A15 PtCr<sub>3</sub> | SevenNet-0 (machine-learned potential) | unit-cell volume (Z = 2): 102.1 Å³ | volume per atom: 12.76 Å³
KLiMnS2 in I-4m2 | DFT-r2SCAN | unit-cell volume (10 atoms): 213.0 Å³
monoclinic ZnCdO<sub>2</sub> in Cm | DFT-PBEsol | unit-cell volume: 328.3 Å³ | number of formula units Z: 6
triclinic Mo<sub>3</sub>MgS<sub>4</sub> in P1 | r²SCAN+rVV10 | unit-cell volume (16 atoms): 284.8 Å³ | volume per atom: 17.80 Å³
monoclinic Zn<sub>6</sub>ZrHfY<sub>4</sub> in C2/m | DFT (LDA) | unit-cell volume: 461.0 Å³ | number of formula units Z: 2
rock salt YbS | DFT-r2SCAN | unit-cell volume (8 atoms): 170.9 Å³ | volume per atom: 21.36 Å³
monoclinic Zn<sub>2</sub>P in C2/m | PET-MAD-S 1.6 (machine-learned potential) | unit-cell volume: 190.6 Å³ | number of atoms in the cell: 12 | volume per atom: 15.88 Å³
hexagonal SnCu<sub>3</sub> in P6<sub>3</sub>/mmc | DFT-HSE06 | unit-cell volume (Z = 2): 115.4 Å³ | volume per atom: 14.42 Å³
hexagonal W<sub>6</sub>AlN<sub>9</sub> in P6<sub>3</sub>/mcm | DFT-r2SCAN | unit-cell volume: 336.3 Å³ | number of formula units Z: 2 | volume per atom: 10.51 Å³
Y2Sc2AlIn3N8 in P2 | PET-OMAD-S (machine-learned potential) | unit-cell volume: 195.7 Å³ | number of formula units Z: 1
monoclinic Ca<sub>5</sub>B<sub>3</sub>O<sub>9</sub>F in Cm | revPBE | unit-cell volume (Z = 2): 479.9 Å³
orthorhombic PtPr in Pnma | r²SCAN-L | unit-cell volume (8 atoms): 198.8 Å³